Computed values

[r²SCAN + SOC] ErAgSi [P-62m], electrons (remark: The undoped crystal's own electrons and holes change the coefficient by 10 μV/K or more up to 10²⁰ per cm³ at 300 K, up to 10²¹ at 600 K and up to 10²¹ at 900 K, and the second set's often at heavier doping and lower temperature too. Those values hang on the overlap, and on giving electrons and holes the same relaxation time. r2SCAN can close a real gap. In the DFT code and without spin-orbit coupling, HSE06 gives these bands no gap): maximum PF/τ at 300 K = 1.7 ×10¹⁰ W/(m K² s), maximum PF/τ at 600 K = 4.6 ×10¹⁰ W/(m K² s), maximum PF/τ at 900 K = 7.3 ×10¹⁰ W/(m K² s)
[HSE06 + SOC] MgBeSn₂P₄ [#82], electron carriers: maximum PF/τ at 300 K = 16 ×10¹⁰ W/(m K² s), maximum PF/τ at 600 K = 56 ×10¹⁰ W/(m K² s), maximum PF/τ at 900 K = 99 ×10¹⁰ W/(m K² s)
[r²SCAN + SOC] Hg₂BeTe₃ [#36], electron carriers (remark: The undoped crystal's own electrons and holes change the coefficient by 10 μV/K or more up to 10¹⁸ per cm³ at 900 K, and the second set's often at heavier doping and lower temperature too. Those values hang on the gap, and on giving electrons and holes the same relaxation time. r2SCAN usually makes a gap too narrow. HSE06 gives these bands a gap of 0.93 eV): maximum PF/τ at 300 K = 3.2 ×10¹⁰ W/(m K² s), maximum PF/τ at 600 K = 17 ×10¹⁰ W/(m K² s), maximum PF/τ at 900 K = 37 ×10¹⁰ W/(m K² s)
[r²SCAN + SOC] BaCaGe [Pnma], electrons (remark: The undoped crystal's own electrons and holes change the coefficient by 10 μV/K or more up to 10¹⁸ per cm³ at 600 K and up to 10¹⁹ at 900 K, and the second set's often at heavier doping and lower temperature too. Those values hang on the gap, and on giving electrons and holes the same relaxation time. r2SCAN usually makes a gap too narrow. HSE06 gives these bands a gap of 0.68 eV): (PF/τ)_max (600 K, abs(S) ≥ 100 μV/K) = 8.5 ×10¹⁰ W/(m K² s)
[r²SCAN + SOC] Na₃Ca₂TaO₆ [#70], electron carriers: maximum PF/τ at 300 K = 8.3 ×10¹⁰ W/(m K² s), maximum PF/τ at 600 K = 16 ×10¹⁰ W/(m K² s), maximum PF/τ at 900 K = 19 ×10¹⁰ W/(m K² s)
[HSE06 + SOC] BaSe₂S [#113], electron carriers: (PF/τ)_max (600 K, abs(S) ≥ 100 μV/K) = 15 ×10¹⁰ W/(m K² s)
[HSE06 + SOC] strontium aluminate (SrAl₂O₄) [#40], p-type transport: maximum PF/τ at 300 K = 15 ×10¹⁰ W/(m K² s), maximum PF/τ at 600 K = 23 ×10¹⁰ W/(m K² s), maximum PF/τ at 900 K = 25 ×10¹⁰ W/(m K² s)
[HSE06 + SOC] Y2HfO5 [Cmcm], electrons: maximum PF/τ at 300 K = 2.9 ×10¹⁰ W/(m K² s), maximum PF/τ at 600 K = 8.2 ×10¹⁰ W/(m K² s), maximum PF/τ at 900 K = 15 ×10¹⁰ W/(m K² s)
[HSE06 + SOC] monoclinic cadmium hydroxide, electron carriers: maximum PF/τ at 300 K = 2.4 ×10¹⁰ W/(m K² s), maximum PF/τ at 600 K = 6.8 ×10¹⁰ W/(m K² s), maximum PF/τ at 900 K = 12 ×10¹⁰ W/(m K² s)
[r²SCAN + SOC] 1T-platinum diselenide, p-type transport (remark: The undoped crystal's own electrons and holes change the coefficient by 10 μV/K or more up to 10²⁰ per cm³ at 300 K, up to 10²⁰ at 600 K and up to 10²¹ at 900 K, and the second set's often at heavier doping and lower temperature too. Those values, of which some even have their sign reversed, hang on the overlap, and on giving electrons and holes the same relaxation time. r2SCAN can close a real gap. HSE06 gives these bands no gap): maximum PF/τ at 300 K = 6.3 ×10¹⁰ W/(m K² s), maximum PF/τ at 600 K = 18 ×10¹⁰ W/(m K² s), maximum PF/τ at 900 K = 33 ×10¹⁰ W/(m K² s)
[HSE06 + SOC] Sn4GeTe5 [I4], electrons: maximum PF/τ at 300 K = 22 ×10¹⁰ W/(m K² s), maximum PF/τ at 600 K = 81 ×10¹⁰ W/(m K² s), maximum PF/τ at 900 K = 160 ×10¹⁰ W/(m K² s)
[HSE06 + SOC] SnBrCl [#62], electron carriers: maximum PF/τ at 300 K = 11 ×10¹⁰ W/(m K² s), maximum PF/τ at 600 K = 23 ×10¹⁰ W/(m K² s), maximum PF/τ at 900 K = 34 ×10¹⁰ W/(m K² s)
[HSE06 + SOC] Ca₂P₂Se₆ [#14], p-type transport: maximum PF/τ at 300 K = 15 ×10¹⁰ W/(m K² s), maximum PF/τ at 600 K = 20 ×10¹⁰ W/(m K² s), maximum PF/τ at 900 K = 20 ×10¹⁰ W/(m K² s)
[HSE06 + SOC] Ca₃Al₂P₄ [#15], electron carriers: (PF/τ)_max (300 K, abs(S) ≥ 100 μV/K) = 4.4 ×10¹⁰ W/(m K² s)
[r²SCAN + SOC] SrCaO2 [R-3m], electrons: maximum PF/τ at 300 K = 11 ×10¹⁰ W/(m K² s), maximum PF/τ at 600 K = 31 ×10¹⁰ W/(m K² s), maximum PF/τ at 900 K = 56 ×10¹⁰ W/(m K² s)
[HSE06 + SOC] MgGeAs2 [I-42d], holes: (PF/τ)_max (300 K, abs(S) ≥ 100 μV/K) = 6.0 ×10¹⁰ W/(m K² s)
[r²SCAN + SOC] CaTiN₂ [#59], electron carriers (remark: The undoped crystal's own electrons and holes change the coefficient by 10 μV/K or more up to 10¹⁸ per cm³ at 900 K, and the second set's often at heavier doping and lower temperature too. Those values hang on the gap, and on giving electrons and holes the same relaxation time. r2SCAN usually makes a gap too narrow. HSE06 gives these bands a gap of 1.84 eV): maximum PF/τ at 300 K = 7.4 ×10¹⁰ W/(m K² s), maximum PF/τ at 600 K = 14 ×10¹⁰ W/(m K² s), maximum PF/τ at 900 K = 19 ×10¹⁰ W/(m K² s)
[r²SCAN + SOC] CuGaSeS [#9], electron carriers: maximum PF/τ at 300 K = 1.4 ×10¹⁰ W/(m K² s), maximum PF/τ at 600 K = 3.8 ×10¹⁰ W/(m K² s), maximum PF/τ at 900 K = 7.2 ×10¹⁰ W/(m K² s)
[r²SCAN + SOC] PZO (PbZrO₃) [#8], electron carriers: maximum PF/τ at 300 K = 2.7 ×10¹⁰ W/(m K² s), maximum PF/τ at 600 K = 9.1 ×10¹⁰ W/(m K² s), maximum PF/τ at 900 K = 20 ×10¹⁰ W/(m K² s)
[r²SCAN + SOC] Ca₂PO₃N [#62], electron carriers: maximum PF/τ at 300 K = 9.3 ×10¹⁰ W/(m K² s), maximum PF/τ at 600 K = 22 ×10¹⁰ W/(m K² s), maximum PF/τ at 900 K = 33 ×10¹⁰ W/(m K² s)
[HSE06 + SOC] Cu₂CdSnTeSe₃ [#8], electron carriers: maximum PF/τ at 300 K = 1.8 ×10¹⁰ W/(m K² s), maximum PF/τ at 600 K = 7.2 ×10¹⁰ W/(m K² s), maximum PF/τ at 900 K = 15 ×10¹⁰ W/(m K² s)
[HSE06 + SOC] Cu₂ZnGeSe₂S₂ [#31], p-type transport: (PF/τ)_max (300 K, abs(S) ≥ 100 μV/K) = 4.0 ×10¹⁰ W/(m K² s), (PF/τ)_max (600 K, abs(S) ≥ 100 μV/K) = 21 ×10¹⁰ W/(m K² s)
[HSE06 + SOC] La₂BiInO₇ [#74], electron carriers: maximum PF/τ at 300 K = 2.6 ×10¹⁰ W/(m K² s), maximum PF/τ at 600 K = 7.0 ×10¹⁰ W/(m K² s), maximum PF/τ at 900 K = 12 ×10¹⁰ W/(m K² s)
[r²SCAN + SOC] K₂Pb₂Ge₂O₇ [#147], p-type transport: maximum PF/τ at 300 K = 10 ×10¹⁰ W/(m K² s), maximum PF/τ at 600 K = 16 ×10¹⁰ W/(m K² s), maximum PF/τ at 900 K = 17 ×10¹⁰ W/(m K² s)
[HSE06 + SOC] Al2SiS [I-42d], holes: maximum PF/τ at 300 K = 32 ×10¹⁰ W/(m K² s), maximum PF/τ at 600 K = 71 ×10¹⁰ W/(m K² s), maximum PF/τ at 900 K = 93 ×10¹⁰ W/(m K² s)
[HSE06 + SOC] K2PtCl4 [P4/mmm], holes: maximum PF/τ at 300 K = 18 ×10¹⁰ W/(m K² s), maximum PF/τ at 600 K = 22 ×10¹⁰ W/(m K² s), maximum PF/τ at 900 K = 21 ×10¹⁰ W/(m K² s)
[r²SCAN + SOC] Sc₂SnTe₄ [#12], electron carriers (remark: The undoped crystal's own electrons and holes change the coefficient by 10 μV/K or more up to 10¹⁹ per cm³ at 300 K, up to 10²⁰ at 600 K and up to 10²⁰ at 900 K, and the second set's often at heavier doping and lower temperature too. Those values hang on the gap, and on giving electrons and holes the same relaxation time. r2SCAN usually makes a gap too narrow. HSE06 gives these bands a gap of 0.27 eV): maximum PF/τ at 300 K = 13 ×10¹⁰ W/(m K² s), maximum PF/τ at 600 K = 33 ×10¹⁰ W/(m K² s), maximum PF/τ at 900 K = 47 ×10¹⁰ W/(m K² s)
[r²SCAN + SOC] SbS2 [C2/m], electrons (remark: The undoped crystal's own electrons and holes change the coefficient by 10 μV/K or more up to 10¹⁸ per cm³ at 900 K, and the second set's often at heavier doping and lower temperature too. Those values hang on the gap, and on giving electrons and holes the same relaxation time. r2SCAN usually makes a gap too narrow. HSE06 gives these bands a gap of 1.34 eV): maximum PF/τ at 300 K = 12 ×10¹⁰ W/(m K² s), maximum PF/τ at 600 K = 35 ×10¹⁰ W/(m K² s), maximum PF/τ at 900 K = 59 ×10¹⁰ W/(m K² s)
[HSE06 + SOC] LAMOX (La₂Mo₂O₉) [#1], p-type transport: maximum PF/τ at 300 K = 9.5 ×10¹⁰ W/(m K² s), maximum PF/τ at 600 K = 10 ×10¹⁰ W/(m K² s), maximum PF/τ at 900 K = 10 ×10¹⁰ W/(m K² s)
[r²SCAN + SOC] insizwaite (platinum dibismuthide), electron carriers (remark: The undoped crystal's own electrons and holes change the coefficient by 10 μV/K or more up to 10²¹ per cm³ at 300 K, up to 10²¹ at 600 K and up to 10²¹ at 900 K, and the second set's often at heavier doping and lower temperature too. Those values, of which some even have their sign reversed, hang on the overlap, and on giving electrons and holes the same relaxation time. HSE06 gives these bands no gap): maximum PF/τ at 300 K = 2.6 ×10¹⁰ W/(m K² s), maximum PF/τ at 600 K = 8.3 ×10¹⁰ W/(m K² s), maximum PF/τ at 900 K = 13 ×10¹⁰ W/(m K² s)
[r²SCAN + SOC] BaSr₄Te₅ [#139], p-type transport: maximum PF/τ at 300 K = 5.6 ×10¹⁰ W/(m K² s), maximum PF/τ at 600 K = 14 ×10¹⁰ W/(m K² s), maximum PF/τ at 900 K = 24 ×10¹⁰ W/(m K² s)
[r²SCAN + SOC] silver hexafluorotitanate (Ag₂TiF₆) [#136], electron carriers (remark: The electrons are so heavy that they may hop rather than move in bands, which the calculation assumes): maximum PF/τ at 300 K = 5.0 ×10¹⁰ W/(m K² s), maximum PF/τ at 600 K = 5.4 ×10¹⁰ W/(m K² s), maximum PF/τ at 900 K = 4.5 ×10¹⁰ W/(m K² s)